DFT results

Task: estimate the PET-OMAD-S+D3(BJ) (machine-learned potential) result for cubic perovskite cesium cadmium fluoride [Pm$\bar{3}$m, #221].
Answer: unit cell volume (Z = 1) 86.96 Å³